First-principles data

compound  space group  method  remark  result
BaScCo4P4  P4/mmm  r²SCAN  -  mean spins with what they induce (Co) 0.62 μB
Cr3SeI6Br  P3m1  r2SCAN+U+rVV10  -  mean spins with what they induce (Cr) 3 μB
MnTeO$_2$  R$\bar{3}$m, no. 166  r²SCAN  -  mean spins with what they induce (Mn) 4.65 μB
C24H16HgMn2N4S6Sb2  P-1  r2SCAN+rVV10  -  mean spins with what they induce (Mn) 5 μB
La$_4$Ge$_2$Te  I$\bar{4}$2d, no. 122  r²SCAN  -  mean spins with what they induce (La) 0.34 μB
ZrWMn  Imma, no. 74  r²SCAN  -  mean spins with what they induce (Mn) 1.43 μB
Bi2CuPdO6  P21/c  r2SCAN+U  -  mean spins with what they induce (Cu) 1 μB
Ti$_3$VIr$_2$  P$\bar{3}$m1, no. 164  r²SCAN  -  mean spins with what they induce (V) 0.98 μB
Ag$_2$VCl$_6$  P2$_1$/c, no. 14  r2SCAN+U+rVV10  -  mean spins with what they induce (V) 1 μB
hexagonal cobaltous sulfide  -  r²SCAN  -  mean spins with what they induce (Co) 1.29 μB
copper(II) niobate (CuNb$_2$O$_6$)  P$\bar{1}$, no. 2  r2SCAN+U  -  mean spins with what they induce (Cu) 1 μB
La2CoPtN  P4/mmm  r²SCAN  -  mean spins with what they induce (Co) 1.33 μB
Rb2CaEuBi2  P-4m2  r2SCAN+U  -  mean spins with what they induce (Eu) 6.97 μB
FeHC5O4  C2/m  r²SCAN  -  mean spins with what they induce (Fe) 3.99 μB
NaCr$_2$Cl$_6$  C2/m, no. 12  r2SCAN+U  -  mean spins with what they induce (Cr) 3.5 μB
MoCoRu$_2$  P4/mmm, no. 123  r²SCAN  The state that began with all its spins parallel has moments of quite other sizes, and lies 10 meV per spin above this order in r2SCAN, which is far less than in the model. So its spins don't follow the model, and none of these values can be relied on  mean spins with what they induce (Co) 0.73 μB
MgCoIn  Pmmm, no. 47  r²SCAN  -  mean spins with what they induce (Co) 1.06 μB
Na$_3$LiTc$_2$O$_6$  C2/m, no. 12  r²SCAN  -  mean spins with what they induce (Tc) 2.86 μB
SrNi$_2$(AsO$_4$)$_2$·2H$_2$O  C2/m, no. 12  r2SCAN+U  -  mean spins with what they induce (Ni) 2 μB